When Ac4Ni3Pt2Hf5Ge4As2F10 in R3m is calculated with Slack's formula on r²SCAN's elastic constants, the lattice thermal conductivity at 300 K from the Slack model is 2.5 W/(m·K).

We ran Slack's formula on r²SCAN's elastic constants on AlZnON in P3m1 and found that its lattice thermal conductivity at 300 K from the Slack model is 24.4 W/(m·K).